Calculated properties

Formula; Space group; Functional; Absolute ratio of negative- to positive-Grüneisen mode contributions to thermal expansion at 300 K, calculated with r²SCAN [%]; Direction-averaged CLTE at 300 K (full QHA with r2SCAN) [ppm/°C]; r2SCAN linear thermal expansion coefficient (LTEC) along the direction of maximum expansion at 300 K [ppm/°C]; Lowest linear thermal expansion coefficient in any direction at 300 K (r2SCAN) [ppm/°C]; Minimum axial CTE at 300 K (r2SCAN) [ppm/°C]
Sn3SiO8; Immm; r²SCAN; 4; 5.7; 8.7; 1.8; 1.8